Y₄CaS₄ in No. 12 by DFT-r2SCAN → interband ε2 (0.5 eV) 39, interband ε2 (0.75 eV) 35, interband ε2 (1 eV) 19, interband ε2 (1.25 eV) 19, interband ε2 (1.5 eV) 17, interband ε2 (2 eV) 7.5
trinickel diarsenide in No. 72 by DFT-r2SCAN → interband ε2 (0.5 eV) 58, interband ε2 (0.75 eV) 48, interband ε2 (1 eV) 49, interband ε2 (1.25 eV) 38, interband ε2 (1.5 eV) 33, interband ε2 (2 eV) 23
InRh₃Zr₂ in No. 164 by DFT-r2SCAN → interband ε2 (3 eV) 19, interband ε2 (5 eV) 12
RhHoGe in No. 62 by DFT-r2SCAN → interband ε2 (0.5 eV) 37, interband ε2 (0.75 eV) 34, interband ε2 (1 eV) 30, interband ε2 (1.25 eV) 24, interband ε2 (1.5 eV) 19, interband ε2 (2 eV) 14
BiPd₃ in No. 139 by DFT-r2SCAN → interband ε2 (3 eV) 11, interband ε2 (5 eV) 7.4
YNiSi3 in Cmmm by DFT-r2SCAN → interband ε2 (0.5 eV) 36, interband ε2 (0.75 eV) 24, interband ε2 (1 eV) 18, interband ε2 (1.25 eV) 20, interband ε2 (1.5 eV) 18, interband ε2 (2 eV) 20
Ag₃Y₃SbS₈ in No. 166 by DFT-r2SCAN → interband ε2 (3 eV) 3.5, interband ε2 (5 eV) 11
WYB₃ in No. 11 by DFT-r2SCAN → interband ε2 (3 eV) 11, interband ε2 (5 eV) 9.6
Zr2CO in C2/c by DFT-r2SCAN → interband ε2 (3 eV) 3.7, interband ε2 (5 eV) 6.4
Pt₂Fe in No. 139 by DFT-r2SCAN → interband ε2 (3 eV) 15, interband ε2 (5 eV) 6.6
YBa₂S₃ in No. 164 by r2SCAN+rVV10 → interband ε2 (0.5 eV) 36, interband ε2 (0.75 eV) 8.4, interband ε2 (1 eV) 2.8, interband ε2 (1.25 eV) 1.5, interband ε2 (1.5 eV) 0.94, interband ε2 (2 eV) 0.39
IrCa₆Sr₂ in No. 225 by DFT-r2SCAN → interband ε2 (0.5 eV) 69, interband ε2 (0.75 eV) 34, interband ε2 (1 eV) 24, interband ε2 (1.25 eV) 16, interband ε2 (1.5 eV) 8.2, interband ε2 (2 eV) 5.9
BaIr2Ga9 in P6/mmm by DFT-r2SCAN → interband ε2 (0.5 eV) 11, interband ε2 (0.75 eV) 9.1, interband ε2 (1 eV) 14, interband ε2 (1.25 eV) 22, interband ε2 (1.5 eV) 27, interband ε2 (2 eV) 40
Al₅Ir₄Fe in No. 123 by DFT-r2SCAN → interband ε2 (3 eV) 11, interband ε2 (5 eV) 8.5
PtYLa in No. 129 by DFT-r2SCAN → interband ε2 (3 eV) 9.4, interband ε2 (5 eV) 9.0
In₆Au₃Ca₂ in No. 189 by DFT-r2SCAN → interband ε2 (3 eV) 14, interband ε2 (5 eV) 3.8
Al₄Zn₃PdY₂ in No. 115 by DFT-r2SCAN → interband ε2 (0.5 eV) 57, interband ε2 (0.75 eV) 30, interband ε2 (1 eV) 26, interband ε2 (1.25 eV) 22, interband ε2 (1.5 eV) 19, interband ε2 (2 eV) 19
IrRh₆V in No. 123 by DFT-r2SCAN → interband ε2 (0.5 eV) 193, interband ε2 (0.75 eV) 118, interband ε2 (1 eV) 76, interband ε2 (1.25 eV) 63, interband ε2 (1.5 eV) 60, interband ε2 (2 eV) 45
CuNi₉Ti₂ in No. 123 by DFT-r2SCAN → interband ε2 (3 eV) 18, interband ε2 (5 eV) 7.0
Ga₂Ta₅Sb in No. 69 by DFT-r2SCAN → interband ε2 (0.5 eV) 61, interband ε2 (0.75 eV) 40, interband ε2 (1 eV) 33, interband ε2 (1.25 eV) 27, interband ε2 (1.5 eV) 25, interband ε2 (2 eV) 23
BaPdAl4 in Pmma by DFT-r2SCAN → interband ε2 (3 eV) 17, interband ε2 (5 eV) 5.1
La3Ni2Sn4 in C2/m by DFT-r2SCAN → interband ε2 (3 eV) 13, interband ε2 (5 eV) 8.5
RuCoZr₂ in No. 225 by DFT-r2SCAN → interband ε2 (0.5 eV) 39, interband ε2 (0.75 eV) 24, interband ε2 (1 eV) 25, interband ε2 (1.25 eV) 20, interband ε2 (1.5 eV) 17, interband ε2 (2 eV) 17
Hf₂BSb in No. 194 by DFT-r2SCAN → interband ε2 (3 eV) 10, interband ε2 (5 eV) 11
SnY₂Si in No. 38 by DFT-r2SCAN → interband ε2 (3 eV) 15, interband ε2 (5 eV) 9.7
CuCeGe in No. 194 by DFT-r2SCAN → interband ε2 (3 eV) 9.4, interband ε2 (5 eV) 11
FeLaP in No. 129 by r2SCAN+rVV10 → interband ε2 (0.5 eV) 20, interband ε2 (0.75 eV) 27, interband ε2 (1 eV) 28, interband ε2 (1.25 eV) 32, interband ε2 (1.5 eV) 29, interband ε2 (2 eV) 16
BaCaCuSb2 in Cmc21 by r2SCAN+rVV10 → interband ε2 (0.5 eV) 22, interband ε2 (0.75 eV) 13, interband ε2 (1 eV) 7.2, interband ε2 (1.25 eV) 3.8, interband ε2 (1.5 eV) 4.1, interband ε2 (2 eV) 6.1
Mg3ZnGa3 in C2/m by DFT-r2SCAN → interband ε2 (0.5 eV) 87, interband ε2 (0.75 eV) 51, interband ε2 (1 eV) 35, interband ε2 (1.25 eV) 28, interband ε2 (1.5 eV) 30, interband ε2 (2 eV) 33
Ag₃Rh₂Mg₃ in No. 189 by DFT-r2SCAN → interband ε2 (0.5 eV) 84, interband ε2 (0.75 eV) 41, interband ε2 (1 eV) 21, interband ε2 (1.25 eV) 22, interband ε2 (1.5 eV) 20, interband ε2 (2 eV) 13
InCu₂Sr₂ in No. 65 by DFT-r2SCAN → interband ε2 (0.5 eV) 65, interband ε2 (0.75 eV) 30, interband ε2 (1 eV) 20, interband ε2 (1.25 eV) 14, interband ε2 (1.5 eV) 14, interband ε2 (2 eV) 7.0
WVNbTa in No. 216 by DFT-r2SCAN → interband ε2 (3 eV) 20, interband ε2 (5 eV) 15